Calculated properties

At the r2SCAN level, Ag₂NiCr₃Se₈ (R-3m) shows a worst-axis ρ_0λ of 41.8 ×10⁻¹⁶ Ω m² and a spin polarisation of the current of 44 %.

According to r2SCAN+rVV10, PbHfI6 (C2/m) has a convex hull distance ΔE_hull of 41 meV/atom, a cohesive energy E_c of 3.19 eV/atom, a mass per unit volume of 5.77 g/cm3 and a formation energy with SOC of -0.832 eV/atom.